At the HSE06+SOC level, InP/In0.8125Ga0.1875As0.0625P0.9375 on InAs0.25P0.75(110) shows a conduction band offset of In0.8125Ga0.1875As0.0625P0.9375 with respect to InP of -0.043 eV, a valence band offset of InP with respect to In0.8125Ga0.1875As0.0625P0.9375 of -0.098 eV, a calculated band gap Eg of InP of 1.268 eV and a calculated band gap Eg of In0.8125Ga0.1875As0.0625P0.9375 of 1.128 eV.